Calculated properties

[r²SCAN] zirconium iridium carbide Zr₃IrC (space group #63): electric field gradient Vzz at C = 0.24 ×10²¹ V/m², EFG asymmetry (C) = 0.90
[r²SCAN] intermetallic Sc₃FeRh₄ (space group #123): electric field gradient Vzz at Fe = 0.49 ×10²¹ V/m², EFG asymmetry (Fe) = 0.00
[r²SCAN] hafnium zirconium ruthenium silicide HfZr₂Ru₅Si₂ (space group #127): electric field gradient Vzz at Hf = -1.69 ×10²¹ V/m², EFG asymmetry (Hf) = 0.00, absolute value of the nuclear quadrupole coupling constant of hafnium = 138 MHz, Hf NQR frequency ν_NQR (highest line) = 29.6 MHz, electric field gradient Vzz at Zr = -3.55 ×10²¹ V/m², EFG asymmetry (Zr) = 0.05
[r²SCAN] intermetallic Pt₃In₂Bi (space group #63): electric field gradient Vzz at In = 8.25 ×10²¹ V/m², EFG asymmetry (In) = 0.33, absolute value of the nuclear quadrupole coupling constant of indium = 154 MHz, In NQR frequency ν_NQR (highest line) = 25.4 MHz, EFG asymmetry (Bi) = 1